Computed values

TiTa2SnSe8 (space group P2/m) by r2SCAN+rVV10 → cell volume 282.7 Å³, number of formula units Z 1
Zr3TaN2 (space group P21/m) by DFT-r2SCAN → unit cell volume 183.1 Å³, number of formula units Z 2
NaHoO2 (space group R-3m) by PET-OMat-S (machine-learned potential) → conventional cell volume (hexagonal axes) 168.1 Å³, number of atoms in the cell 12, volume per atom 14.01 Å³
Mg2ZnSeS2 (space group Cmc21) by DFT-r2SCAN → unit cell volume 546.0 Å³, number of atoms in the cell 24, volume per atom 22.75 Å³
Gd2LuYSi2O10 (space group P-1) by DFT-r2SCAN → cell volume 402.6 Å³, number of atoms in the cell 32
Cd4ZnO5 (space group I4/m) by MACE-MPA-0 (machine-learned potential) → volume of the conventional unit cell 258.2 Å³, number of formula units Z 2
Au5Pb2O6 (space group P-31m) by DFT-PBE → volume of the unit cell 210.1 Å³, number of atoms in the cell 13
AuAlTe2 (space group I-42d) by DFT-r2SCAN → volume of the conventional unit cell 480.2 Å³, number of atoms in the cell 16
ordered SrPb2I5.5Br0.5 (space group Pm) by r2SCAN+rVV10 → unit-cell volume (18 atoms) 769.0 Å³
Ti3TaCo4Ge4 (space group Pmm2) by DFT-PBEsol → cell volume V 160.9 Å³, number of atoms in the cell 12
SrPbO2 (space group P21/m) by rev-vdW-DF2 → volume of the conventional unit cell 156.7 Å³, number of formula units Z 2
Cd2HgO3 (space group Imm2) by GAM → cell volume 218.8 Å³, number of atoms in the cell 12, volume per atom 18.24 Å³
Ca3As2 (space group P-3m1) by r2SCAN+rVV10 → unit-cell volume 139.8 Å³, number of formula units Z 1
SrGe5Br12 (space group C2/m) by r2SCAN+rVV10 → unit cell volume (Z = 2) 1090 Å³, volume per atom 30.28 Å³
Cu5ScSe4 (space group I-4) by r2SCAN+rVV10 → unit cell volume (Z = 2) 372.8 Å³
Cd3SeTe2 (space group P3m1) by MS2 → unit cell volume (6 atoms) 193.6 Å³
InGaBi2 (space group P3m1) by DFT (LDA) → cell volume V 133.5 Å³, number of formula units Z 1
TaRu2Be (space group Fm-3m) by DFT-r2SCAN → unit cell volume 216.3 Å³, number of formula units Z 4
PtV2Ge4 (space group R-3m) by DFT-r2SCAN → volume of the unit cell (hexagonal axes) 358.6 Å³, number of formula units Z 3, volume per atom 17.07 Å³
ZrTiGe2Si2 (space group C2) by MACE-MPA-0 (machine-learned potential) → volume of the unit cell 193.6 Å³, number of formula units Z 2
TiGeSe (space group P4/nmm) by BEEF-vdW → unit cell volume (Z = 2) 104.9 Å³
NaSnSb (space group P63mc) by PET-OMAD-S (machine-learned potential) → unit cell volume 186.2 Å³, number of atoms in the cell 6
Cu3FeS4 (space group I-42m) by DFT-PBEsol → volume of the unit cell 268.0 Å³, number of atoms in the cell 16
Mo3Se4Te2 (space group Cm) by rVV10 → unit cell volume 414.9 Å³, number of formula units Z 2, volume per atom 23.05 Å³
PbSn5Te6 (space group C2/m) by HSEsol → unit cell volume 754.2 Å³, number of formula units Z 2
Ge3N4 (space group I-43d) by DFT-PBE → unit cell volume 325.4 Å³, number of formula units Z 4, volume per atom 11.62 Å³
BaSb2O(BO3)2 (space group Cmcm) by DFT-r2SCAN → unit cell volume (48 atoms) 834.7 Å³
Co8Ir2Pd9Sn (space group P4/mmm) by DFT-r2SCAN → conventional cell volume 273.2 Å³, number of formula units Z 1
Li2O2 (space group P-6m2) by DFT-r2SCAN → conventional cell volume 32.68 Å³, number of formula units Z 1
Ba3Lu2O5Cl2 (space group I4/mmm) by DFT-r2SCAN → volume of the conventional unit cell 469.4 Å³, number of atoms in the cell 24, volume per atom 19.56 Å³
AlB3As4 (space group P-43m) by MACE-MPA-0 (machine-learned potential) → unit cell volume (Z = 1) 127.8 Å³
RuCo2IrRh2Al6 (space group Pmm2) by r2SCAN+rVV10 → unit-cell volume (Z = 1) 150.7 Å³